Computed values

Within r²SCAN+SOC, ZnAl2S4 (zinc aluminum sulfide) (P-42m) is found to have a VB spin splitting of 0.00 meV and a spin splitting Δ_CB of 2 meV.